r2SCAN gives the gallium–nitrogen complex (Ga_Zn–N_O) in InGaZnO4 (P2/m) (long-range-ordered alloy) a transition level above valence band (+1/0) of 0.55 eV.
r²SCAN with HSE06 band edges gives carbon replacing silicon (C_Si) in orthorhombic FeSi2 (16g (0.13, 0.04, 0.73)) a transition level above valence band (+1/0) of 0.39 eV and a transition level below conduction band (+1/0) of 1.21 eV.